Task: estimate the r²SCAN result for Y6Pt2Al [Immm, orthorhombic].
Answer: mean atomic volume 26.4 Å^3/atom

Task: estimate the PBEsol result for FePtNi10 [C2/m, monoclinic] (-2.4% uniaxial strain along [010]).
Answer: mean atomic volume 10.9 Å^3/atom

Task: estimate the PBEsol result for Hf2GaN [R3m, rhombohedral].
Answer: K_0 167 GPa

Task: estimate the HSE06 result for MgAl6SiAs8 [P-421m, tetragonal].
Answer: calculated band gap with SOC 1.95 eV

Task: estimate the r2SCAN+rVV10 result for AgPd2AuF8 [P-1, triclinic].
Answer: largest on-site spin moment (sphere-integrated) 0.51 μ_B

Task: estimate the r²SCAN result for La2PdAu4Ga3 [P-4m2, tetragonal].
Answer: magnitude of the Pd quadrupole coupling constant 61.7 MHz and highest nuclear quadrupole resonance frequency of palladium 18.5 MHz

Q: What does r2SCAN+rVV10 with HSE06 band edges give for a substitutional S impurity at the Cl site in Cs2GeCl6 [Fm-3m, cubic]?
A: The (3+/+) CTL above the VBM is 0.96 eV, the (3+/+) CTL below the CBM is 2.50 eV, the (+/0) CTL above the VBM is 1.78 eV, the (+/0) CTL below the CBM is 1.69 eV, the (0/-) CTL above the VBM is 2.68 eV and the (0/-) CTL below the CBM is 0.79 eV.

Q: What does r2SCAN with spin–orbit coupling give for positive charge carriers (holes) in Pb3ZrTi2O9 [Cm, monoclinic]?
A: The max. power factor/τ (T = 300 K) is 7.2 ×10¹⁰ W/(m K² s), the max. power factor/τ (T = 600 K) is 18 ×10¹⁰ W/(m K² s) and the max. power factor/τ (T = 900 K) is 29 ×10¹⁰ W/(m K² s).

Task: estimate the SevenNet-0 (machine-learned potential) result for SrLa2 [P-3m1, trigonal].
Answer: E_form 0.09 eV atom⁻¹

Q: What does PBEsol give for Ga5NP4 [Imm2]?
A: The wavenumber of the lowest-lying optical phonon at the Brillouin zone centre (negative if imaginary) is 80.12 cm⁻¹, the orientation-averaged phonon thermal conductivity at 300 K is 30.75 W m-1 K-1 and the lattice thermal conductivity (κ_xx + κ_yy + κ_zz)/3 at 300 K with one isotope per element is 32.08 W m-1 K-1.

Task: estimate the r2SCAN with HSE06 band edges result for N vacancy in Ca3Al2N4 [C2/c] (site 8f at 0.16 0.07 0.58) (remark: further charges may be stable).
Answer: emission FWHM at 300 K for electron capture in charge state +2 0.55 eV

Task: estimate the r²SCAN result for Sc2Ti2O7 [C2/m, monoclinic].
Answer: rms vibrational amplitude of Sc in the a direction at 298 K 0.067 Å, u_rms(Sc) along b at 298 K 0.071 Å, root-mean-square displacement of scandium along the c axis at 298 K 0.074 Å, rms vibrational amplitude of Ti in the a direction at 298 K 0.065 Å, u_rms(Ti) along b at 298 K 0.074 Å and root-mean-square displacement of titanium along the c axis at 298 K 0.064 Å

Task: estimate the r2SCAN+rVV10 result for Rb2RuBr4Cl2 [C2/m, monoclinic].
Answer: d_NN(Ru–Cl) 2.29 Å, d_NN(Ru–Br) 2.52 Å and d_NN(Rb–Cl) 3.39 Å

Task: estimate the PBEsol result for Ta7Mo [R-3m, rhombohedral].
Answer: mean atomic volume 17.3 Å^3/atom

Task: estimate the r2SCAN+rVV10 result for stibnite Sb2S3 [Pnma].
Answer: ρ 4.56 g/cm3, formation energy ΔE_cp relative to the most competing phases -68 meV/atom and atomization energy per atom 3.28 eV atom⁻¹
Experimentally, it has a density of 4.63 g/cm³ (stibnite, calculated from X-ray cell) and a cohesive energy of 3.12 eV per atom (heats of formation).

Q: What does a dielectric-dependent hybrid with spin–orbit coupling give for the SrHfxTi1−xO3 (x = 0.5)–lanthanum scandate heterointerface, strained to SrHf0.5Ti0.5O3 (001)?
A: The ΔE_v (first layer relative to the second layer) is -0.192 eV, the calculated energy gap of the first layer is 4.73 eV and the calculated energy gap of the second layer is 6.20 eV.

Task: estimate the r²SCAN result for SrPt2GaSi [P4/nmm, tetragonal].
Answer: bare intraband plasma frequency ħω_p 4.32 eV, minimum Drude plasma frequency over polarization directions 3.13 eV, lowest bulk plasmon energy 12.73 eV, negative of the ratio of the real to the imaginary part of the permittivity at 633 nm 0.69, opaque-surface solar absorptance α_sol 34 % and VLT (10 nm film) 32 %

Task: estimate the r2SCAN+rVV10 result for Sr2PaS4 [Pbam].
Answer: electron mass parallel to the c-axis 3.3 m_e, m_e* along a 5.0 m_e and electron effective mass along b 43 m_e

Q: What does r2SCAN+rVV10 with HSE06 band edges give for P63/mmc AuSn(10-11) on Fm-3m HfO2(111) (remark: this method failed a lab check: a barrier's change between two metals on one substrate)?
A: The Φ_Bn is 1.68 eV and the Φ_Bp is 3.75 eV.

Task: estimate the r²SCAN result for Zr6OS [R-3].
Answer: 450 nm reflectance 54 %, 550 nm reflectance 53 %, 633 nm reflectance 53 % and 650 nm reflectance 53 %

Task: estimate the r²SCAN result for YMoPb [P4/nmm] (on the lattice of YMoGe).
Answer: density of states within about 0.2 eV of the Fermi energy 0.798 states/eV per atom

Q: What does r²SCAN give for YCuGa [P-6m2]?
A: The electronic density of states at the Fermi level N(E_F) is 0.50 per eV per atom.

Task: estimate the r2SCAN+rVV10 result for PuHCl5 [C2/c, monoclinic].
Answer: hull distance 81 meV/atom, atomization energy per atom 3.44 eV atom⁻¹, ρ 3.92 g/cm3 and ΔH_f (incl. SOC) -1.653 eV atom⁻¹

Q: What does HSE06 give for NaCdInF6 [P42nm, tetragonal]?
A: The calculated minimum direct band gap is 6.41 eV and the calculated band gap with SOC is 6.10 eV.